Computed values

Task: estimate the r2SCAN result for neutral V(Hg) in intermetallic LiEr3Hg2 (#65) (Hg-rich chemical potentials).
Answer: unrelaxed formation energy E_f 2.26 eV

Task: estimate the r2SCAN result for intermetallic CoZn2Al6 (#189).
Answer: average volume per atom 15 Å^3/atom

Task: estimate the r2SCAN+U and HSE06 result for magnesium nickel tantalum oxide (Mg2NiTa2O8) (#15).
Answer: optical dielectric constant 3.90, vibrational part of the static dielectric constant 9.51, RI 1.97, optical birefringence 0.068, normal-incidence reflectance below the band gap 0.107 and clamped-ion polarisability 16.7 Å³ per formula unit

Q: What does HSE06 give for silver tantalum oxide (AgTaO3) (#167)?
A: The calculated band gap E_g is 3.4 eV.

Task: estimate the r2SCAN+rVV10 result for RbSiAsS4 (#11).
Answer: CBM effective mass 0.61 m_e

Q: What does r2SCAN+U give for barium copper iridium oxide (Ba2CuIr3O12) (#2)?
A: The electric field gradient (EFG) V_zz at barium nuclei is -16.2 ×10²¹ V/m², the asymmetry parameter η of the Ba EFG tensor is 0.15, the absolute value of eQV_zz/h at the barium nucleus is 92.3 MHz, the highest nuclear quadrupole resonance frequency of barium is 46.3 MHz, the electric field gradient (EFG) V_zz at copper nuclei is -11.7 ×10²¹ V/m² and the asymmetry parameter η of the Cu EFG tensor is 0.22.

Task: estimate the r2SCAN result for La4GeSi (C2/c).
Answer: energy above hull (E_hull) 75 meV per atom, E_coh per atom 4.66 eV per atom and ρ 6.01 g/cm^3

Q: What does r2SCAN+rVV10 give for francium silver niobium sulfide (Fr2AgNbS4) (#70)?
A: The Ag 4d orbital occupancy per atom is 9.8, the occupied Ag 4d band center relative to the valence band maximum is -3.37 eV, the Nb 4d orbital occupancy per atom is 3.9, the S 3p orbital occupancy per atom is 4.8 and the occupied S 3p band center relative to the valence band maximum is -1.90 eV.

Q: What does PBEsol give for lithium zinc scandium oxide (LiZn2ScO4) (#121)?
A: The CBM effective mass is 0.40 m_e.

Q: What does r2SCAN+rVV10 give for amorphous antimony-tellurium (23 at.% Sb and 77 at.% Te) (remark: a learned potential made the glass; this method failed its lab check; its conductivities tend to be low)?
A: The AF thermal conductivity at room temperature is 0.161 W/(m·K) and the thermal diffusivity coefficient at room temperature is 0.141 mm²/s.

Q: What does r2SCAN+rVV10 give for MgO(100) covered by RhSi(100)?
A: The minimum distance across the interface d_min is 1.82 angstrom and the dipole potential step across the interface is 1.99 eV.

Q: What does PBEsol give for neutral Li(i) in TiSi3TaC5 (#156) (40-site supercell, all Δμ = 0 relative to the elemental phases)?
A: The energy of formation is 0.5 eV.

Task: estimate the r2SCAN+rVV10 result for the (112) surface of In2SbAs (#115) (In2SbAs termination above In2SbAs).
Answer: E_surf 0.6 J m-2

Q: What does r2SCAN + spin-orbit coupling give for free carriers (electrons) in C9H7NaO7 (#2) (remark: The electrons are so heavy that they may hop rather than move in bands, which the calculation assumes)?
A: The S (300 K, doping 1e+18 cm⁻³) is -724 μV/K, the S (300 K, doping 1e+19 cm⁻³) is -525 μV/K, the S (300 K, doping 1e+20 cm⁻³) is -326 μV/K and the S (300 K, doping 1e+21 cm⁻³) is -123 μV/K.

Task: estimate the r2SCAN+U result for barium vanadium oxide (BaV10O17) (#15).
Answer: electric field gradient (EFG) V_zz at barium nuclei -6.90 ×10²¹ V/m², asymmetry parameter η of the Ba EFG tensor 0.21, absolute value of eQV_zz/h at the barium nucleus 39.4 MHz and highest nuclear quadrupole resonance frequency of barium 19.8 MHz

Task: estimate the r2SCAN+rVV10 result for intermetallic Ga2SnBi2 (#127).
Answer: 4s-projected local density of states at the Fermi level per eV per gallium atom 0.13, 4p-projected local density of states at the Fermi level per eV per gallium atom 0.23, 5s-projected local density of states at the Fermi level per eV per tin atom 0.096, 5p-projected local density of states at the Fermi level per eV per tin atom 0.50, 6s-projected local density of states at the Fermi level per eV per bismuth atom 0.044 and 6p-projected local density of states at the Fermi level per eV per bismuth atom 0.47